ZnIn$_{2}$Te$_{2}$Se$_{2}$ (P1) was studied in r2SCAN+rVV10, where its V$_{zz}$(Zn) equals -0.82 ×10²¹ V/m², its electric field gradient asymmetry η at the zinc nucleus equals 0.67, its magnitude of the Zn quadrupole coupling constant equals 2.41 MHz and its max. NQR freq. (Zn) equals 0.673 MHz.
Within DFT (r2SCAN), TiW$_{3}$ (P4/mmm) is found to have an average interband contribution to Im(ε) in the 800–2500 nm range of 29.
Within DFT (r2SCAN), the $\mathrm{Va_{P}}$[0] defect in SrP$_{2}$ (P2$_{1}$/c) (in the phosphorus-rich limit, 4e position at fractional coordinates 0.29, 0.63, 0.93) is found to have a formation energy before geometry optimization of 1.66 eV and a variation of the total magnetic moment of 1 μB.
Within r2SCAN+rVV10, R-3m LiPb(11-20) on Immm K2PtS2(011) is found to have a minimum distance across the interface d$_{min}$ of 2.45 Å and an interface dipole of 1.58 eV.
Within DFT (PBEsol), Lu$_{3}$O (P6$_{3}$22) is found to have a lowest optical phonon frequency at Γ (imaginary shown as negative) of 80.29 cm-1.
ordered Mg$_{0.25}$Zn$_{0.75}$Ag (Pmm2) was studied in DFT (r2SCAN), where its ω$_{p}$ equals 7.73 eV, its √⟨v_F²⟩ equals 12.2 ×10⁵ m/s, its ρλ equals 10.4 ×10⁻¹⁶ Ω m², its lowest plasma frequency ω$_{p}$ equals 7.30 eV, its maximum plasma frequency equals 8.24 eV and its figure of merit ρλ along the optimal transport axis equals 9.66 ×10⁻¹⁶ Ω m².
Within SevenNet-l3i5 (machine-learned potential), Cs$_{2}$H$_{2}$SSe (Pm) (remark: doubtful: it relaxed to a cell whose proportions differ from the given one's by over 8%; without LO-TO splitting) is found to have a maximum zone-center phonon frequency (no LO-TO splitting) of 2834 cm-1.
TaCoNiRu (Pmmm) was studied in DFT (r2SCAN), where its first-neighbor distance r(Co–Ru) equals 2.62 Å and its first-neighbor distance r(Ta–Ni) equals 2.62 Å.
Within DFT (r2SCAN), Sc2GaAl (Pmma) is found to have a Sc-3d N(E$_{F}$) per eV per Sc atom of 0.57, a Ga-4s N(E$_{F}$) per eV per Ga atom of 0.036, a Ga-4p N(E$_{F}$) per eV per Ga atom of 0.12 and an Al-3p N(E$_{F}$) per eV per Al atom of 0.10.
CsPo2O6 (Fd-3m) was studied in DFT (r2SCAN), where its volume-normalized absorption cross section of a small nanosphere in water (400–700 nm) equals 8.3 μm²/μm³ and its volume-normalized absorption cross section of a small nanosphere in water (700–1350 nm) equals 21 μm²/μm³.
Within hybrid DFT (HSE06), As$_{9}$F (R3) is found to have a theoretical minimum direct band gap of 2.01 eV.
Within DFT (r2SCAN), Sc$_{3}$PtAl$_{3}$Ge$_{2}$ (P$\bar{6}$2m) is found to have a g(E$_{F}$) of 0.44 per eV per atom.
Migration of the bromine interstitial in BN (zinc-blende, charge state -1) was studied in hybrid DFT (HSE06) (remark: this method missed its lab check), where its 3D migration barrier equals 4.21 eV.
Ni$_{2}$Pd$_{8}$Al (C2/m) was studied in DFT (r2SCAN), where its volume equals 14 Å³ per atom.
Within DFT (r2SCAN), RhPtAuIn (Pmmm) is found to have an ε$_{2}$ at 0.5 eV excluding the intraband (Drude) term of 53, an ε$_{2}$ at 0.75 eV excluding the intraband (Drude) term of 32, an ε$_{2}$ at 1 eV excluding the intraband (Drude) term of 26, an ε$_{2}$ at 1.25 eV excluding the intraband (Drude) term of 22, an ε$_{2}$ at 1.5 eV excluding the intraband (Drude) term of 24 and an ε$_{2}$ at 2 eV excluding the intraband (Drude) term of 20.
ScIrSn$_{2}$ (Cmcm) was studied in DFT (r2SCAN), where its Re ε$_{r}$ at 633 nm wavelength equals 1.2 and its imaginary permittivity ε″ at 633 nm equals 25.